BaLaFeTaO$_6$ (I$\bar{4}$, #82) by PBEsol → volume of the conventional unit cell 258.3 Å³, number of formula units Z 2
Hf$_6$Co$_3$NiSi$_6$ (Cm, #8) by SevenNet-l3i5 (machine-learned potential) → volume of the conventional unit cell 487.4 Å³, number of formula units Z 2
LaLi$_2$Al$_3$ (P6/mmm, #191) by PBEsol → volume of the conventional unit cell 114.0 Å³, number of formula units Z 1
MgCd$_2$CuO$_4$ (Cmmm, #65) by SevenNet-0 (machine-learned potential) → volume of the conventional unit cell 195.9 Å³, number of formula units Z 2
Sr2CaWO6 (P21/c) by HSEsol → volume of the conventional unit cell (20 atoms) 269.6 Å³
Y2PdMn3In4 (P-4m2) by PBEsol → volume of the conventional unit cell (Z = 1) 208.7 Å³
Ru$_3$In$_2$B$_2$ (Cmmm, #65) by optB88-vdW → volume of the conventional unit cell 190.3 Å³, number of formula units Z 2
La2AgSb2O (C2/m) by PBEsol → volume of the conventional unit cell (Z = 4) 591.5 Å³
Al3PSb2 (P3m1) by PET-OMAD-S (machine-learned potential) → volume of the conventional unit cell 155.9 Å³, number of formula units Z 1, volume per atom 25.99 Å³
1T-HfSe2 (P-3m1) by PBE+D3(BJ) → volume of the conventional unit cell (Z = 1) 72.60 Å³
CaWO$_4$ (R$\bar{3}$m, #166) by PET-OMat-S (machine-learned potential) → volume of the conventional unit cell (hexagonal axes) 211.5 Å³, number of formula units Z 3
Cd$_2$Br$_3$Cl$_3$ (C2, #5) by PBEsol → volume of the conventional unit cell (16 atoms) 565.0 Å³
Ca$_8$AuGa$_2$ (C2/m, #12) by r2SCAN → volume of the conventional unit cell (22 atoms) 672.1 Å³
V$_3$N$_2$ (R$\bar{3}$c, #167) by rSCAN → volume of the conventional unit cell (hexagonal axes, Z = 6) 291.4 Å³
BiNbO$_4$ (C2/c, #15) by SevenNet-0+D3(BJ) (machine-learned potential) → volume of the conventional unit cell 322.1 Å³, number of formula units Z 4
InAlO$_3$ (Pm$\bar{3}$m, #221) by PBE → volume of the conventional unit cell (Z = 1) 51.36 Å³
CdAlSbSe (Cc, #9) by r2SCAN+rVV10 → volume of the conventional unit cell (16 atoms) 454.7 Å³
Ta2Pt (I4/mmm) by EAM (force field) (remark: doubtful: it relaxed to a cell whose proportions differ from the given one's by over 8%) → volume of the conventional unit cell 100.9 Å³, number of formula units Z 2
C$_2$H$_6$IP (Pbca, #61) by optB88-vdW → volume of the conventional unit cell (80 atoms) 1095 Å³
Zr$_3$InN (Pm$\bar{3}$m, #221) by r2SCAN → volume of the conventional unit cell (Z = 1) 91.67 Å³, volume per atom 18.33 Å³
Sr$_2$GaTaO$_6$ (C2/m, #12) by r2SCAN → volume of the conventional unit cell 245.2 Å³, number of atoms in the cell 20
WCrO$_6$ (P4cc, #103) by SevenNet-l3i5 (machine-learned potential) → volume of the conventional unit cell (Z = 2) 220.7 Å³
NaLiCrO4 (I-4) by PBE → volume of the conventional unit cell (Z = 2) 210.4 Å³, volume per atom 15.03 Å³
ZrRhAl$_5$ (P4/mmm, #123) by AM05 → volume of the conventional unit cell (Z = 1) 117.1 Å³
SrCaCuP$_2$ (Cmc2$_1$, #36) by PBEsol → volume of the conventional unit cell 437.8 Å³, number of atoms in the cell 20
HfMoSi (Pnma, #62) by PET-OMat-S (machine-learned potential) → volume of the conventional unit cell (Z = 4) 199.4 Å³
AlBN2 (I-42d) by HSE06 → volume of the conventional unit cell (16 atoms) 126.2 Å³
SrZnMn(PO$_4$)$_2$ (P$\bar{1}$, #2) by r2SCAN+U → volume of the conventional unit cell (Z = 2) 317.5 Å³
SnS$_2$ (P4$_2$/mnm, #136) by PBE+D3(BJ) → volume of the conventional unit cell (Z = 2) 140.1 Å³, volume per atom 23.35 Å³
Hf$_2$GaN (Cm, #8) by PBEsol → volume of the conventional unit cell 121.3 Å³, number of formula units Z 2
Nb$_2$Ni$_3$ (P4/nmm, #129) by r2SCAN → volume of the conventional unit cell (10 atoms) 135.3 Å³
ScAl$_5$N$_6$ (P$\bar{4}$m2, #115) by PET-MAD-S 1.6 (machine-learned potential) → volume of the conventional unit cell (Z = 1) 132.6 Å³